DFT results

[HSE] As2O5 [P41212], C on O's site, site 8b at 0.02 0.76 0.67 (remark: further charges may be stable): E(2-/0) - E_VBM = 3.12 eV, E_CBM - E(2-/0) = 0.57 eV
[HSE] LiTaO3 [Pnma], Ti on Ta's site (remark: further charges may be stable): E(-/+) - E_VBM = 0.90 eV, E_CBM - E(-/+) = 3.35 eV
[HSE] Ba₂AgSb [No. 225], Se atom occupying a Sb lattice site (Se_Sb): E(0/+) - E_VBM = 0.48 eV, E_CBM - E(0/+) = 0.00 eV
[HSE] InTe [No. 160], Br atom occupying a Te lattice site (Br_Te), site at 0 0 0.28, multiplicity 3, Wyckoff letter a: E(-/+) - E_VBM = 0.77 eV, E_CBM - E(-/+) = 0.24 eV
[r²SCAN with HSE06 band edges] double perovskite Ba₂MgWO₆ [No. 225], antisite Mg on the W sublattice (Mg_W): E(4-/3-) - E_VBM = 2.39 eV, E_CBM - E(4-/3-) = 1.93 eV
[DD-RSH-CAM] BiSnBS4 [P21], Zr on Bi's site: E(0/+) - E_VBM = 1.56 eV, E_CBM - E(0/+) = 0.67 eV, E(-/0) - E_VBM = 1.79 eV, E_CBM - E(-/0) = 0.44 eV, E(2-/-) - E_VBM = 1.97 eV, E_CBM - E(2-/-) = 0.26 eV
[r²SCAN+rVV10 with HSE06 band edges] SrSn₃S₄ [No. 6], Fe atom occupying a Sn lattice site (Fe_Sn), site at 0.21 0 0.51, multiplicity 1, Wyckoff letter a: E(-/0) - E_VBM = 0.94 eV, E_CBM - E(-/0) = 0.14 eV
[DD-RSH-CAM] MgGeO₃ ilmenite, Li atom occupying a Mg lattice site (Li_Mg) (remark: further charges may be stable): E(-/0) - E_VBM = 2.35 eV, E_CBM - E(-/0) = 5.33 eV
[r²SCAN with HSE06 band edges] Ca₂P₂S₆ [No. 14], F atom occupying a S lattice site (F_S), 4e Wyckoff site, (x, y, z) = (0.08, 0.19, 0.93) (remark: further charges may be stable): E(-/+) - E_VBM = 1.90 eV, E_CBM - E(-/+) = 2.33 eV
[HSE] ErMoO₄Cl [No. 12], O monovacancy (V_O), 4i position, fractional coordinates 0.46, 0, 0.2 (remark: further charges may be stable; 4f levels left out): E(+/2+) - E_VBM = 2.22 eV, E_CBM - E(+/2+) = 1.54 eV, E(0/+) - E_VBM = 3.28 eV, E_CBM - E(0/+) = 0.47 eV
[HSE] 24R-SiC [R3m], interstitial H: E(-/+) - E_VBM = 1.88 eV, E_CBM - E(-/+) = 0.73 eV
[HSE] double perovskite Ca₃WO₆, O monovacancy (V_O), 4e Wyckoff site, (x, y, z) = (0.17, 0.18, 0.45) (remark: further charges may be stable): E(+/2+) - E_VBM = 3.89 eV, E_CBM - E(+/2+) = 0.85 eV, E(0/+) - E_VBM = 4.03 eV, E_CBM - E(0/+) = 0.71 eV
[DD-RSH-CAM] CrVO4-type InPO₄ [No. 63], O monovacancy (V_O), frac. coords [0, 0.25, 0.06], Wyckoff symbol 8f (remark: further charges may be stable): E(+/2+) - E_VBM = 3.03 eV, E_CBM - E(+/2+) = 3.59 eV, E(0/+) - E_VBM = 3.26 eV, E_CBM - E(0/+) = 3.37 eV
[r²SCAN+rVV10 with HSE06 band edges] zinc-blende InAs [F-43m], interstitial Ru (remark: further charges may be stable): E(+/2+) - E_VBM = 0.04 eV, E_CBM - E(+/2+) = 0.38 eV
[DD-RSH-CAM] GaAs, W atom occupying a Ga lattice site (W_Ga): E(0/+) - E_VBM = 1.02 eV, E_CBM - E(0/+) = 0.51 eV, E(-/0) - E_VBM = 1.38 eV, E_CBM - E(-/0) = 0.15 eV
[DD-RSH-CAM] monoclinic InSe, Sb atom occupying a Se lattice site (Sb_Se): E(+/3+) - E_VBM = 0.14 eV, E_CBM - E(+/3+) = 1.54 eV, E(-/+) - E_VBM = 0.42 eV, E_CBM - E(-/+) = 1.25 eV
[HSE] spinel CdSc₂Se₄, Mg atom occupying a Sc lattice site (Mg_Sc): E(-/0) - E_VBM = 0.04 eV, E_CBM - E(-/0) = 1.31 eV
[r²SCAN with HSE06 band edges] gahnite (ZnAl₂O₄), Zn monovacancy (V_Zn): E(2-/-) - E_VBM = 2.43 eV, E_CBM - E(2-/-) = 3.55 eV
[HSE] Sr₉Cu₂Zn₄O₁₄ [No. 12], Mg atom occupying a Cu lattice site (Mg_Cu) (remark: further charges may be stable): E(-/+) - E_VBM = 3.58 eV, E_CBM - E(-/+) = 0.05 eV
[r²SCAN with HSE06 band edges] In₂GeS₄ [No. 62], H in an interstitial position (Hᵢ): E(-/+) - E_VBM = 1.08 eV, E_CBM - E(-/+) = 0.21 eV
[DD-RSH-CAM] SrTiO₃ [No. 74], antisite Ti on the Sr sublattice (Ti_Sr) (remark: further charges may be stable; By its imaginary polar vibration the perfect crystal would distort at 0 K, and these numbers are for the undistorted form): E(+/2+) - E_VBM = 2.55 eV
[r²SCAN] GaN, F in an interstitial position complexed with a Sc atom occupying a Ga lattice site (Fᵢ–Sc_Ga) (remark: Sc_Ga–F_i(+1) can rearrange into a lower defect; Sc_Ga–F_i can rearrange into a lower defect; the host may rearrange around Sc_Ga–F_i(+1)): E(-/+) - E_VBM = -0.03 eV
[r²SCAN+rVV10 with HSE06 band edges] 2H-WTe₂, Tm atom occupying a W lattice site (Tm_W) (remark: further charges may be stable; 4f levels left out): E(0/+) - E_VBM = 0.11 eV, E_CBM - E(0/+) = 1.13 eV, E(-/0) - E_VBM = 0.42 eV, E_CBM - E(-/0) = 0.82 eV
[r²SCAN with HSE06 band edges] Hf3ZrO8 [P1], O vacancy, site 1a at 0.34 0.64 0.6 (remark: further charges may be stable): E(+/2+) - E_VBM = 3.52 eV, E_CBM - E(+/2+) = 2.26 eV, E(0/+) - E_VBM = 4.04 eV, E_CBM - E(0/+) = 1.74 eV